Simulation summary

## α-Al2O3 (space group R-3c), La on Al's site next to Y on Al's site
hybrid DFT (HSE06) results
remark: some electrons of La_Al–Y_Al(-2) may be the host's own
binding energy Eb for La_Al^{0} + Y_Al^{0} + 2 e⁻ ⇌ (La_Al-Y_Al)^{2-} (isolated defects minus complex): 0.43 eV

## monoclinic Ga2O3, Li interstitial defect adjacent to a substitutional C impurity at the O site (Li_i–C_O)
hybrid DFT (HSE06) results
remark: the host may rearrange around C_O–Li_i(+3); the host may rearrange around C_O(+2)
binding energy Eb for C_O^{2+} + Li_i^{+} ⇌ (C_O-Li_i)^{3+} (isolated defects minus complex): -0.49 eV

## Ga1 In1 O4 Zn1 (space group P2/m, monoclinic), Zn vacancy adjacent to a substitutional Mg impurity at the Zn site (V_Zn–Mg_Zn), atomically ordered alloy
DFT (r2SCAN) results
remark: the host may rearrange around Mg_Zn–v_Zn(+1); a lower state of Mg_Zn–v_Zn(+1) may be missing; the host may rearrange around v_Zn(+1); a lower state of v_Zn(+1) may be missing
binding energy Eb for Mg_Zn^{0} + V_Zn^{+} ⇌ (Mg_Zn-V_Zn)^{+} (isolated defects minus complex): 0.06 eV

## m-ZrO2, Zr vacancy adjacent to a substitutional Si impurity at the Zr site (V_Zr–Si_Zr)
hybrid DFT (HSE06) results
remark: Si_Zr–v_Zr(-4) may not be converged; some electrons of Si_Zr(-2) may be the host's own; v_Zr can rearrange into a lower defect
binding energy Eb for EF at the CBM (isolated defects minus complex): 1.28 eV